First-principles data

compound	symmetry	theory	total spin moment per formula unit [μB]
Ce₂Mn₂Fe₁₅	R-3m	r2SCAN	43.07